{"formula": "gamma′-TaCo3", "xc": "EAM (force field)", "unit cell volume [Å³]": 49.33, "number of atoms in the cell": 4}
{"formula": "PtAl", "sg": "Cmcm, orthorhombic", "xc": "GGA-PBE", "unit cell volume (8 atoms) [Å³]": 121.1}
{"formula": "TaWO5", "sg": "C2/c, monoclinic", "xc": "r²SCAN+U", "unit cell volume [Å³]": 340.5, "number of atoms in the cell": 28}
{"formula": "PbCoIO6", "sg": "P312, trigonal", "xc": "r²SCAN+rVV10", "unit cell volume (9 atoms) [Å³]": 118.9}